DFT results

SrRu2IrGa4 in R-3m, rhombohedral by r2SCAN => shear modulus 55.1 GPa, Young's modulus 141 GPa, Poisson ratio 0.28, density 8.87 g/cm³, hydrostatic bulk modulus 100 GPa, universal anisotropy index 1.1
Gd3Cu4Ge4 in Immm, orthorhombic by r2SCAN => shear modulus 69.4 GPa, Young's modulus 170 GPa, Poisson ratio 0.23, density 8.60 g/cm³, hydrostatic bulk modulus 103 GPa, universal anisotropy index 0.13; vs experimental value: density = 8.2 g/cm³ (Gd6Cu8Ge8 type)
MnCo3Al2 in P-3m1 by r2SCAN => shear modulus 117 GPa, Young's modulus 291 GPa, Poisson ratio 0.24, density 6.93 g/cm³, hydrostatic bulk modulus 189 GPa, universal anisotropy index 0.86
CaMnRuGe2 in I-4m2, tetragonal by r2SCAN => shear modulus 53.8 GPa, Young's modulus 136 GPa, Poisson ratio 0.26, density 6.33 g/cm³, hydrostatic bulk modulus 96.0 GPa, universal anisotropy index 0.21
Sc5Ru4Zn in P4/mmm, tetragonal by r2SCAN => shear modulus 53.0 GPa, Young's modulus 140 GPa, Poisson ratio 0.32, density 6.87 g/cm³, hydrostatic bulk modulus 126 GPa, universal anisotropy index 0.24
Ba2In2O5 in I-42m by r2SCAN => shear modulus 33.9 GPa, Young's modulus 91.1 GPa, Poisson ratio 0.34, density 6.20 g/cm³, hydrostatic bulk modulus 97.4 GPa, universal anisotropy index 0.59
YRhSi2 in R-3m, rhombohedral by r2SCAN => shear modulus 47.8 GPa, Young's modulus 128 GPa, Poisson ratio 0.34, density 5.87 g/cm³, hydrostatic bulk modulus 126 GPa, universal anisotropy index 3.9
TiVB3 in Cmcm by r2SCAN => shear modulus 257 GPa, Young's modulus 586 GPa, Poisson ratio 0.14, density 5.02 g/cm³, hydrostatic bulk modulus 271 GPa, universal anisotropy index 0.11
Mn2Pd8S in P4/mmm, tetragonal by r2SCAN => shear modulus 49.5 GPa, Young's modulus 135 GPa, Poisson ratio 0.36, density 9.98 g/cm³, hydrostatic bulk modulus 159 GPa, universal anisotropy index 0.45
Cr3CoN in Cmcm, orthorhombic by r2SCAN => shear modulus 77.6 GPa, Young's modulus 192 GPa, Poisson ratio 0.24, density 6.89 g/cm³, hydrostatic bulk modulus 122 GPa
Ta3WB4 in Amm2 by r2SCAN => shear modulus 225 GPa, Young's modulus 544 GPa, Poisson ratio 0.21, density 14.6 g/cm³, hydrostatic bulk modulus 315 GPa, universal anisotropy index 0.12
ScHf4Zr3 in Pmm2, orthorhombic by r2SCAN => shear modulus 54.0 GPa, Young's modulus 137 GPa, Poisson ratio 0.27, density 9.47 g/cm³, hydrostatic bulk modulus 98.0 GPa, universal anisotropy index 0.42
KCo3O4 in P3_121, trigonal by r2SCAN+U => shear modulus 44 GPa, Young's modulus 117 GPa
La12Co5In in Immm, orthorhombic by r2SCAN => shear modulus 15 GPa, Young's modulus 39 GPa
MnPd4Au3 in I4/mmm by r2SCAN => shear modulus 45.2 GPa, Young's modulus 124 GPa, Poisson ratio 0.37, density 14 g/cm³, hydrostatic bulk modulus 162 GPa, universal anisotropy index 1.6
ScZn2Ge2 in Cmcm, orthorhombic by r2SCAN => shear modulus 59.3 GPa, Young's modulus 146 GPa, Poisson ratio 0.23, density 6.45 g/cm³, hydrostatic bulk modulus 88.5 GPa, universal anisotropy index 0.22
C14H18Ag2Br4N2 in P2_1/c, monoclinic by r2SCAN+rVV10 => shear modulus 3.8 GPa, Young's modulus 10.5 GPa, Poisson ratio 0.36, density 2.57 g/cm³, hydrostatic bulk modulus 12.0 GPa, universal anisotropy index 2.6
Y6CoZn5 in Immm, orthorhombic by r2SCAN => shear modulus 38.8 GPa, Young's modulus 97.2 GPa, Poisson ratio 0.25, density 5.75 g/cm³, hydrostatic bulk modulus 65.6 GPa, universal anisotropy index 0.41
Ru2AlSi in P4/mmm, tetragonal by r2SCAN => shear modulus 136 GPa, Young's modulus 346 GPa, Poisson ratio 0.27, density 8.40 g/cm³, hydrostatic bulk modulus 253 GPa, universal anisotropy index 0.06
TiTaVIr in F-43m, cubic by r2SCAN => shear modulus 96.0 GPa, Young's modulus 251 GPa, Poisson ratio 0.31, density 12.8 g/cm³, hydrostatic bulk modulus 215 GPa, universal anisotropy index 0.04
rutile FeF2 by r2SCAN+U => shear modulus 34 GPa, Young's modulus 93 GPa
W17O47 in P2/m, monoclinic by r2SCAN+U => shear modulus 87 GPa
YAg2ScO4 in P-3m1, trigonal by r2SCAN => shear modulus 32.9 GPa, Young's modulus 90.6 GPa, Poisson ratio 0.38, density 5.67 g/cm³, hydrostatic bulk modulus 120 GPa, universal anisotropy index 6.5
GeV(BO3)2 in R-3 by r2SCAN+U => shear modulus 108 GPa, Young's modulus 270 GPa, Poisson ratio 0.25, density 4.46 g/cm³, hydrostatic bulk modulus 170 GPa, universal anisotropy index 0.80
GaTi4S8 in F-43m by r2SCAN => shear modulus 38.5 GPa, Young's modulus 97.6 GPa, Poisson ratio 0.27, density 3.44 g/cm³, hydrostatic bulk modulus 69.8 GPa, universal anisotropy index 0.11
BaSrMnZn2As2O2 in I4mm, tetragonal by r2SCAN => shear modulus 43.0 GPa, Young's modulus 107 GPa, Poisson ratio 0.25, density 5.90 g/cm³, hydrostatic bulk modulus 66.4 GPa, universal anisotropy index 0.41
MnVTe3 in P21/m by r2SCAN => shear modulus 23 GPa, Young's modulus 58 GPa
TlV2Cl8 in C2/m, monoclinic by r2SCAN+U+rVV10 => shear modulus 4.8 GPa, Young's modulus 12.8 GPa, Poisson ratio 0.34, density 3.05 g/cm³, hydrostatic bulk modulus 13.2 GPa, universal anisotropy index 3.8
cubic YOF in F-43m, cubic by r2SCAN => shear modulus 74.0 GPa, Young's modulus 192 GPa, Poisson ratio 0.29, density 5.28 g/cm³, hydrostatic bulk modulus 156 GPa, universal anisotropy index 0.58; vs experimental value: YOF (phase not stated): density = 5.18 g/cm³
bct Pa by r2SCAN => shear modulus 46.6 GPa, Young's modulus 121 GPa, Poisson ratio 0.30, density 15.7 g/cm³, hydrostatic bulk modulus 100 GPa, universal anisotropy index 3.1; vs experimental value: density = 15.37 g/cm³ (body-centred tetragonal, 293 K, X-ray), bulk modulus = 118 GPa (Pa-I, body-centered tetragonal, 298 K, isothermal, Birch-Murnaghan fit, high-pressure X-ray diffraction)
Nb2MoGaC2 in P6_3/mmc, hexagonal by r2SCAN => shear modulus 125 GPa, Young's modulus 314 GPa
Ba3ScTe5 in P63/mcm by r2SCAN+rVV10 => shear modulus 20.7 GPa, Young's modulus 52.0 GPa, Poisson ratio 0.26, density 5.90 g/cm³, hydrostatic bulk modulus 35.3 GPa, universal anisotropy index 0.05